DFT results

- La₃Be₂P₄N₁₁ in P4bm, tetragonal: DFT (r2SCAN) total magnetic moment per atom 0.0 μB/atom
- MnGeON in P4/nmm: r²SCAN+rVV10 total magnetic moment per atom 0.0 μB/atom
- Fe₂Ga₂S₅ in P3̄m1, trigonal: r²SCAN+rVV10 total magnetic moment per atom 0.0 μB/atom
- MnPd₁₅Sn₄ in P4/mmm, tetragonal: DFT (r2SCAN) total magnetic moment per atom 0.2 μB/atom